Simulation summary

compound; symmetry; theory; result
Im-3m Nb(110) on R-3m Sb2Te3(0001); -; r2SCAN+rVV10; "shortest distance across 2.74 Å; interface dipole 0.12 eV"
VS3; P21/m; r2SCAN+rVV10; "bulk over shear modulus 1.72; longitudinal sound speed 4.74 km/s; transverse sound speed 2.72 km/s; mean sound speed 3.02 km/s; Debye temperature 344 K; minimum lattice thermal conductivity 0.83 W/(m K)"